First-principles data

ordered PbS0.25Se0.75 (space group R3m) by DFT (LDA) → electron effective mass 0.33 m_e
In2SnTe3S2 (space group P1) by hybrid DFT (HSE06) (remark: doubtful) → electron effective mass 0.35 m_e
SrBaNa2Sb2 (space group P-4m2) by HISS → electron effective mass 0.21 m_e
N3Cl (space group Cmc21), at 1 GPa by HSE06+D3 → electron effective mass 1.38 m_e
NpAg2CaS4 (space group I-4m2) by DFT (r2SCAN) → electron effective mass 3.20 m_e
AlIn3S6 (space group Cm) by mBJ → electron effective mass 0.44 m_e
Cd2Sr2KSb3 (space group Pnma) by r2SCAN+rVV10 → electron effective mass 0.27 m_e
MgZnSeTe (space group Cc) by AK13 → electron effective mass 0.31 m_e
Sc3In2YN6 (space group P-3m1) by TASK → electron effective mass 0.55 m_e
B8 MgTe, +0.5% uniaxial strain along [1-100] by DFT (PBEsol) → electron effective mass 0.28 m_e
Zn2Te4O10 (space group Pnma) by DFT (r2SCAN) → electron effective mass 1.60 m_e
TlY(SeO4)2 (space group P-3m1) by DFT (r2SCAN) → electron effective mass 0.62 m_e
Sn2HfS4Se2 (space group C2/m) by r2SCAN+rVV10 → electron effective mass 0.80 m_e
ScCsS2 (space group P63/mmc), at 0.5 GPa by r2SCAN+SOC → electron effective mass 0.57 m_e
rhombohedral perovskite NbKO3 by DFT (r2SCAN) → electron effective mass 1.00 m_e
SrSe2Te (space group P-421m) by DFT (r2SCAN) → electron effective mass 0.92 m_e
CeBa3S7 (space group Imm2) by r2SCAN+rVV10 → electron effective mass 34.00 m_e
BaS6 (space group C2/c) by vdW-DF2 → electron effective mass 1.01 m_e
SmTlGeBr6 (space group P312) by r2SCAN+rVV10 → electron effective mass 1.30 m_e
BaSrMg2O8 (space group C2), 2 + 2 superlattice by hybrid DFT (HSE06) → electron effective mass 1.29 m_e
Cu2KRb3Sb2 (space group Pm), -2.4% uniaxial strain along [100] by DFT (PBEsol) → electron effective mass 0.43 m_e
ordered Rb0.5K1.5S (space group Pmc21) by r2SCAN+rVV10 → electron effective mass 0.34 m_e
ordered CaSe0.25S0.75 (space group P4/mmm) by DFT (r2SCAN) → electron effective mass 0.43 m_e
SnCs2IBrCl2 (space group I4mm) by r2SCAN+rVV10 → electron effective mass 0.36 m_e